Simulation summary

[r²SCAN] orthorhombic ScBiO4 (Cmmm, orthorhombic): incompressibility = 165 GPa